Simulation summary

glassy B61C21N18 (density 2.033 g/cm³)
functional: r²SCAN+rVV10
remark: a learned potential made the glass
pressure (p): -4.2 GPa

glassy N53Si42O5 (density 2.909 g/cm³)
functional: r²SCAN+rVV10
remark: a learned potential made the glass
pressure (p): -6.8 GPa

glassy N19Si81 (density 2.513 g/cm³)
functional: r²SCAN+rVV10
remark: a learned potential made the glass
pressure (p): 0.7 GPa